Simulation summary

According to r2SCAN+rVV10 with HSE06 band edges, P21/m HfS3(001) on P-31m Li2ZrF6(10-10) has a valence offset (film less substrate) of 3.99 eV and a conduction offset (film less substrate) of -3.05 eV. At the r2SCAN+rVV10 level, Sc2Sb (P4/nmm) shows an energy of formation of -0.91 eV/atom.